crystal, space group, system, theory, remark, result
Zr2Pd2In, "P4/mbm, no. 127", -, r²SCAN, -, interband contribution to ε2 at 3 eV 15; interband contribution to ε2 at 5 eV 11
monoclinic hafnium(IV) oxide, "P2_1/c, no. 14", Ti-Al pair (Ti_Hf–Al_Hf), r²SCAN, -, "pair binding energy (Al_Hf⁰ + Ti_Hf⁰ → (Al_Hf-Ti_Hf)⁰, isolated defects minus complex) 0.16 eV; pair binding energy (Al_Hf⁻ + Ti_Hf⁰ → (Al_Hf-Ti_Hf)⁻, isolated defects minus complex) 0.12 eV; pair binding energy (Al_Hf⁻ + Ti_Hf⁻ → (Al_Hf-Ti_Hf)²⁻, isolated defects minus complex) -0.12 eV; pair binding energy (Al_Hf⁻ + Ti_Hf²⁻ → (Al_Hf-Ti_Hf)³⁻, isolated defects minus complex) -0.21 eV"
lithium borofluoride, "P3_121, no. 152", -, r²SCAN, -, ordinary refractive index 1.296; nc 1.299
SrBi3, "Pm-3m, no. 221", -, r²SCAN, -, median phonon energy weighted by contribution to the resistivity at 77 K 3.8 meV
CdSn2F6, "P-1, no. 2", -, r2SCAN+rVV10, -, number of electrons in occupied 2p states per F atom 5.7; F 2p-band center vs. VBM (occupied states) -4.15 eV
ScZnAlSn, Pmmm, -, LDA, -, formation energy -0.43 eV per atom
Cu2MgSe2, "R-3m, no. 166", p-type carriers, HSE06 + SOC, -, absolute Seebeck coefficient S(T = 300 K) at doping level N = 1e+18 cm⁻³ 485 μV/K; absolute Seebeck coefficient S(T = 300 K) at doping level N = 1e+19 cm⁻³ 306 μV/K; absolute Seebeck coefficient S(T = 300 K) at doping level N = 1e+20 cm⁻³ 188 μV/K; absolute Seebeck coefficient S(T = 300 K) at doping level N = 1e+21 cm⁻³ 70 μV/K
Hf2RuPdBi2, "I-42d, no. 122", -, r2SCAN shifted to the HSE06 gap + SOC, -, "calculated energy difference ΔE (absorption onset minus band gap) 0.09 eV; E_onset (direct absorption, α = 10/μm) 1.59 eV; α_direct at λ = 589 nm 32 per μm; ideal PCE at 0.5 μm absorber thickness (direct transitions only) 17.4 %"
orthorhombic Y2TiO5, Pnma, interstitial Y, r2SCAN with HSE06 band edges, further charges may be stable, transition level ε(3+/2+) measured from the VBM 3.65 eV; transition level ε(3+/2+) measured down from the CBM 1.54 eV; transition level ε(2+/+) measured from the VBM 4.36 eV
Cu3NiSe4, "I-42m, no. 121", -, r2SCAN + SOC, -, Ni orbital magnetic moment (spin quantization axis along c) 0.074 μB; m_orb(Ni) for M ∥ [1 −1 0] 0.077 μB
GeSiO4, "P3_121, no. 152", Zn interstitial defect, "the study of a defect (r2SCAN, against HSE06's band edges)", -, "formation energy of the defect with the Fermi level at mid-gap, under growth conditions that favour it 1.38 eV; interstitial formation energy at mid-gap (elemental reference) 0.69 eV"
TaAl14, P42/mnm, -, r²SCAN, -, ħω_p 4.66 eV; root-mean-square Fermi velocity 6.31 ×10⁵ m/s; ρλ 15.5 ×10⁻¹⁶ Ω m²; lowest plasma frequency ωp 4.08 eV; max. plasma freq. 5.64 eV; best-axis ρλ 10.5 ×10⁻¹⁶ Ω m²